First-principles data

MgTe₂ (space group R-3m); PET-MAD-S 1.6 (machine-learned potential); cell volume (hexagonal axes, 9 atoms) 291.6 Å³
Mn₂SnS₄ (space group Cmmm); r²SCAN; cell volume (Z = 2) 281.6 Å³
Ce₂TeS (space group P4/mmm); PBEsol; cell volume (4 atoms) 105.9 Å³
Mg₅Zn (space group R32); LAK; cell volume (hexagonal axes) 374.0 Å³; number of formula units Z 3
YHf3N3 (space group I4132); r²SCAN; cell volume 789.6 Å³; number of formula units Z 8; volume per atom 14.10 Å³
In3BP2As2 (space group R3m); GFN1-xTB (tight binding); cell volume (hexagonal axes) 561.6 Å³; number of atoms in the cell 24
Rb₂Li₄O₃ (space group I4/mmm); optB86b-vdW; cell volume 233.8 Å³; number of formula units Z 2; volume per atom 12.99 Å³
Ru3AuAl4 (space group Pmmm); PBEsol; cell volume 109.2 Å³; number of atoms in the cell 8